Simulation summary

| Crystal | Space group | Method | Result |
|---|---|---|---|
| TiHfN2 | R3m | PET-OMat-S (machine-learned potential) | conventional cell volume (hexagonal axes) 161.8 Å³; number of formula units Z 3 |
| InSb2O4Br | P4/mmm | DFT-PBEsol | conventional cell volume (8 atoms) 123.7 Å³; volume per atom 15.46 Å³ |
| Ga8Ir3Ho3 | Immm | DFT (r2SCAN) | conventional cell volume (28 atoms) 495.9 Å³ |
| AlNaSi | P4/nmm | PET-OMAD-S (machine-learned potential) | conventional cell volume 123.3 Å³; number of atoms in the cell 6 |
| Ga3AlN4 | Pm | GFN1-xTB (tight binding) | conventional cell volume 102.4 Å³; number of formula units Z 1 |
| Al6CuIr | P-6m2 | PET-OMat-S (machine-learned potential) | conventional cell volume 125.4 Å³; number of formula units Z 1 |
| Mo2RhNi | Pmmm | DFT-PBEsol | conventional cell volume (4 atoms) 54.19 Å³ |
| Hf2InAl | I-4m2 | SCAN | conventional cell volume 159.3 Å³; number of formula units Z 2 |
| AlIr | P4/mmm | PET-OMat-S (machine-learned potential) | conventional cell volume (2 atoms) 27.39 Å³; volume per atom 13.69 Å³ |
| NiNaRbAs2 | Cmcm | DFT (r2SCAN) | conventional cell volume (20 atoms) 483.2 Å³ |
| wurtzite zinc selenide | P63mc | DFT (r2SCAN) | conventional cell volume 90.97 Å³; number of formula units Z 2 |
| ordered Sc0.25In0.25Al0.5N | I-4 | PET-OMAD-S (machine-learned potential) | conventional cell volume 199.5 Å³; number of atoms in the cell 16 |